DFT results

Compound	Space group	Theory	Result
Bi₂CdFr₄	R-3m, no. 166	r2SCAN+rVV10	NN Cd–Bi separation 2.73 Å; NN Fr–Bi separation 3.89 Å; NN Fr–Cd separation 4.07 Å
BiInLi₂Se₄	P2/m, no. 10	DFT-r2SCAN	NN Li–Se separation 2.77 Å; NN In–Se separation 2.80 Å; NN Bi–Se separation 2.91 Å
AcI₃ (actinium(III) iodide)	P6₃/m, no. 176	r2SCAN+rVV10	NN Ac–I separation 3.42 Å
Ba3La3ScSe8	R-3m	r2SCAN+rVV10	NN Sc–Se separation 2.81 Å; NN La–Se separation 3.03 Å; NN Ba–Se separation 3.21 Å
Ba₂GePt₄Sb₃	P-4m2, no. 115	DFT-r2SCAN	NN Pt–Ge separation 2.64 Å; NN Pt–Sb separation 2.64 Å; NN Ba–Ge separation 3.52 Å
NbNiAl	I4mm	DFT-r2SCAN	NN Ni–Al separation 2.44 Å; NN Nb–Ni separation 2.73 Å
CuFrO	Cmcm, no. 63	r2SCAN+rVV10	NN Cu–O separation 1.81 Å; NN Fr–O separation 3.12 Å
monoclinic Co₂Na₂O₆Te	-	r2SCAN+U	NN Te–O separation 1.94 Å; NN Co–O separation 2.10 Å; NN Na–O separation 2.40 Å
Ca2AsP	R3m	r2SCAN+rVV10	NN As–P separation 2.47 Å; NN Ca–P separation 2.82 Å; NN Ca–As separation 2.91 Å
Pd2Pt7GaSb2	Cmmm	DFT-r2SCAN	dNN(Pt–Pt) 2.66 Å; NN Pt–Sb separation 2.67 Å; NN Pt–Ga separation 2.74 Å; NN Pd–Sb separation 2.76 Å
TlCaPuBr6	P-31c	r2SCAN+U	NN Pu–Br separation 2.89 Å; NN Ca–Br separation 2.90 Å; NN Tl–Br separation 3.34 Å
CdF₈Ni₂Zn	Cmmm, no. 65	r2SCAN+U	NN Ni–F separation 1.99 Å; NN Zn–F separation 2.02 Å; NN Cd–F separation 2.19 Å
InMg₂Rh	P4/mmm, no. 123	DFT-r2SCAN	NN Mg–Rh separation 2.68 Å; NN Mg–In separation 3.12 Å
F₆HgKZn	P-31c, no. 163	DFT-r2SCAN	NN Zn–F separation 2.00 Å; NN Hg–F separation 2.21 Å; NN K–F separation 2.67 Å
Cu3Au8Ga2	P2/m	DFT-r2SCAN	NN Au–Ga separation 2.59 Å; NN Cu–Au separation 2.65 Å
CrMoO₆Si	P4₂nm, no. 102	r2SCAN+U	NN Si–O separation 1.78 Å; NN Mo–O separation 1.94 Å; NN Cr–O separation 1.96 Å
C₄H₁₂Co₂N₂O₈P₂	P-1, no. 2	r2SCAN+U+rVV10	NN N–H separation 1.03 Å; NN H–C separation 1.09 Å; NN P–O separation 1.52 Å; NN Co–O separation 1.92 Å
Al₅RuY	P4/mmm, no. 123	DFT-r2SCAN	NN Ru–Al separation 2.52 Å; NN Y–Al separation 3.02 Å
Cs₂I₆InTl₃	C2/m, no. 12	r2SCAN+rVV10	NN Tl–I separation 3.45 Å; NN In–I separation 3.50 Å; NN Cs–I separation 3.72 Å
MgSbSc	P4/nmm, no. 129	DFT-r2SCAN	NN Mg–Sb separation 2.87 Å; NN Sc–Sb separation 2.99 Å
AgBiCa	P6₃/mmc, no. 194	r2SCAN+rVV10	NN Ag–Bi separation 2.78 Å; NN Ca–Ag separation 3.42 Å
Au₂O₄Y	C2/c, no. 15	DFT-r2SCAN	NN Au–O separation 2.01 Å; NN Y–O separation 2.36 Å
CoHfIrSc	F-43m, no. 216	DFT-r2SCAN	NN Hf–Co separation 2.78 Å; NN Sc–Co separation 2.78 Å; NN Sc–Ir separation 2.78 Å
Ca3Ag2In9	Immm	DFT-r2SCAN	dNN(In–In) 2.84 Å; NN Ag–In separation 2.91 Å; NN Ca–Ag separation 3.32 Å; NN Ca–In separation 3.38 Å
CuP15	P-1	r2SCAN+rVV10	dNN(P–P) 2.16 Å; NN Cu–P separation 2.30 Å
AlBa₂F₁₁Fe₂	P3₂, no. 145	r2SCAN+U	NN Al–F separation 1.74 Å; NN Fe–F separation 1.95 Å; NN Ba–F separation 2.61 Å
GeNi₂Se₃	P-3m1, no. 164	r2SCAN+rVV10	NN Ni–Se separation 2.33 Å; NN Ni–Ge separation 2.56 Å
TaV3Te8	R-3m	r2SCAN+rVV10	NN V–Te separation 2.69 Å; NN Ta–Te separation 2.73 Å
C₁₆H₂₈N₁₀NiO₁₀	P-1, no. 2	r2SCAN+rVV10	NN O–H separation 0.97 Å; NN C–H separation 1.08 Å; NN C–O separation 1.25 Å; dNN(N–N) 1.31 Å; NN C–N separation 1.33 Å; NN Ni–O separation 2.06 Å
Ca₄Ce₃N₈Pu	R-3m, no. 166	DFT-r2SCAN	NN Pu–N separation 2.38 Å; NN Ce–N separation 2.41 Å; NN Ca–N separation 2.58 Å
Sc4AgAu3	R-3m	DFT-r2SCAN	NN Sc–Au separation 2.86 Å; NN Sc–Ag separation 2.95 Å
Lu(ClO₄)₃·3H₂O	P-1, no. 2	r2SCAN+rVV10	NN H–O separation 0.97 Å; NN Cl–O separation 1.42 Å; NN Lu–O separation 2.22 Å